First-principles data

[WC] zinc-blende SZn (space group F-43m), under 4.5 GPa: theoretical E_g = 2.3 eV; vs expt.: SZn (β, F-43m) at ambient pressure: band gap = 3.6 eV (0 K)
[GW (G₀W₀@PBE)] cubic O₃SrTi (space group Pm-3m): theoretical direct gap E_g,dir = 3.757 eV; vs expt.: smallest direct gap = 3.75 eV (cubic perovskite, Γ-Γ)
[GGA-PBEsol] Hf4AgCu (space group C2/m): theoretical E_g = 0.0 eV
[r²SCAN] CaP₂Ru₂ (space group I4/mmm): shear modulus of elasticity = 81.9 GPa, Young's modulus = 195 GPa